## ZrHfCu (P4/mmm)
PET-OMat-S (machine-learned potential) results
remark: without LO-TO splitting
top optical phonon: 193 cm⁻¹

## La₄O₄Te₃ (Amm2)
DFT (r2SCAN) results
remark: has imaginary modes; without LO-TO splitting
top optical phonon: 411 cm⁻¹

## AgBiSF₂ (Cmcm)
DFT (r2SCAN) results
remark: without LO-TO splitting
top optical phonon: 393 cm⁻¹

## Si
OFR2 results
remark: without LO-TO splitting
top optical phonon: 514 cm⁻¹
measured: highest zone-centre phonon = 15.56 THz (diamond, Raman spectroscopy)

## Al2SiSe (I-42d)
DFT (r2SCAN) results
remark: without LO-TO splitting
top optical phonon: 476 cm⁻¹

## TlPF₆ (R3̄m), (0001) in-plane biaxial strain of -0.8%
DFT (r2SCAN) results
remark: without LO-TO splitting
top optical phonon: 798 cm⁻¹

## Zn₆HfO₈ (Fm3̄m)
DFT (PBEsol) results
remark: without LO-TO splitting
top optical phonon: 636 cm⁻¹

## Ti₂ZrMoC₄ (Pmmm)
PET-OMat-S (machine-learned potential) results
remark: without LO-TO splitting
top optical phonon: 677 cm⁻¹